DFT results

Within r²SCAN, K$_{2}$Cr$_{2}$GeS$_{6}$ (space group #12) is found to have an electron effective mass of 1.90 m_e. Within PBEsol, neutral antisite Te on the Y sublattice (next to 4 Bi and 2 Te) in Y$_{5}$Bi$_{4}$Te (space group #87) (supercell size: 30 atoms) (remark: doubtful) is found to have a density of states within about 0.4 eV of the Fermi level of 0.309 states/eV per atom.